Calculated properties

Calculations on ordered Mg0.5Cd0.5GeP2 (#17) with a photovoltaic cell's simulation (drift-diffusion, with HSE06's gap and AMSET on r2SCAN's bands) yield a laser power converter efficiency at a wavelength of 520 nm of 52.9 %, a J–V curve fill factor at a laser wavelength of 520 nm of 86 %, a Jsc/Pin (520 nm laser) of 399 mA/W and an open-circuit photovoltage under laser excitation at 520 nm of 1.54 V.
With HSE06 hybrid DFT, we obtain for YCoS3 (#62) a computed VBM–CBM gap of 0.98 eV.
With r2SCANh, we obtain for Ag2CdSiO4 (I-4) a computed direct gap Eg^dir of 1.93 eV, a mass density of 6.58 g/cm3 and an energy relative to competing phases of 67 meV/atom.
With r2SCAN meta-GGA, we obtain for Bi3PtO7 (#20) a Bader volume averaged over Bi sites of 17.1 Å3, a Bader volume averaged over Pt sites of 12.9 Å3 and a Bader volume averaged over O sites of 13.1 Å3.